DFT results

Calculations on Y₂Ni₂S₅ (R3, No. 146) with r2SCAN+rVV10 yield a unit cell volume (hexagonal axes) of 4417 Å³ and a number of atoms in the cell of 216.
With HSE06 hybrid DFT, we obtain for In₂AsP (P4/mmm, No. 123) a cell volume of 87.04 Å³, a number of formula units Z of 1 and a volume per atom of 21.76 Å³.
With SevenNet-l3i5 (machine-learned potential), we obtain for HfZrO₄ (R-3m, No. 166) a unit-cell volume (hexagonal axes, 36 atoms) of 401.0 Å³ and a volume per atom of 11.14 Å³.
With PET-OMat-S+D3(BJ) (machine-learned potential), we obtain for CdZnO₂ (P3m1, No. 156) a unit-cell volume (4 atoms) of 57.10 Å³ and a volume per atom of 14.28 Å³.
With DFT (PBEsol), we obtain for Fe2SiGe (P21) a unit-cell volume of 91.62 Å³ and a number of atoms in the cell of 8.
Calculations on K₂CoZrO₄ (I-4, No. 82) with r2SCAN+U yield a unit-cell volume of 271.0 Å³, a number of atoms in the cell of 16 and a volume per atom of 16.94 Å³.
With r2SCAN+rVV10, we obtain for KAlSe2 (I4/mcm) a unit cell volume (16 atoms) of 408.0 Å³.
Calculations on AlB2-type CrB₂ with SCAN yield a conventional cell volume of 23.49 Å³ and a number of formula units Z of 1.
With EAM (force field), we obtain for TaWMo (I4mm) a unit-cell volume (6 atoms) of 98.60 Å³.
Calculations on α-Zr with DFT-LDA yield a volume of the unit cell (2 atoms) of 43.31 Å³.
With r2SCAN meta-GGA, we obtain for Ru₂CoPt₄Ag (P4/mmm, No. 123) a conventional cell volume (8 atoms) of 118.4 Å³ and a volume per atom of 14.80 Å³.
Calculations on KTaO₂ (P6₃/mmc, No. 194) with DFT (PBEsol) yield a cell volume V of 98.79 Å³ and a number of atoms in the cell of 8.
Calculations on chalcopyrite MgSiP2 (I-42d) with r2SCAN+rVV10 yield a conventional cell volume of 330.7 Å³ and a number of formula units Z of 4.
With optB88-vdW, we obtain for LaHgHfBi₃ (P2₁/m, No. 11) a volume of the unit cell of 364.4 Å³ and a number of atoms in the cell of 12.
With r2SCAN meta-GGA, we obtain for Pa₁₅ZrN₁₆ (Im-3m, No. 229) a volume of the conventional unit cell of 954.9 Å³ and a number of atoms in the cell of 64.
With r2SCAN meta-GGA, we obtain for BaPbHf₂O₆ (Pmm2, No. 25) a volume of the unit cell (Z = 1) of 143.1 Å³ and a volume per atom of 14.31 Å³.
Calculations on GdNi2Ir3 (P6/mmm) with r2SCAN meta-GGA yield a unit cell volume (6 atoms) of 94.14 Å³.
With r2SCAN+rVV10, we obtain for Sc5Ge2Se2 (Cmce) a unit cell volume of 703.8 Å³ and a number of atoms in the cell of 36.
Calculations on γ-Ge3N4 (Fd-3m) with PET-MAD-S 1.6 (machine-learned potential) yield a conventional cell volume (Z = 8) of 552.8 Å³.
Calculations on Ag (Fm-3m, No. 225) with DFT-LDA yield a cell volume V of 65.24 Å³ and a number of atoms in the cell of 4.
With TPSS, we obtain for HfTeH2 (R3m) a conventional cell volume (hexagonal axes) of 164.2 Å³, a number of atoms in the cell of 12 and a volume per atom of 13.69 Å³.
Calculations on TiSiC₂ (Cm, No. 8) with r2SCAN meta-GGA yield a volume of the conventional unit cell of 187.5 Å³, a number of formula units Z of 4 and a volume per atom of 11.72 Å³.
Calculations on CsTaN₂ (I-42d, No. 122) with r2SCAN meta-GGA yield a cell volume of 341.0 Å³, a number of atoms in the cell of 16 and a volume per atom of 21.31 Å³.
With DFT (PBE), we obtain for pyrite-type PdAs₂ a unit cell volume (Z = 4) of 224.4 Å³.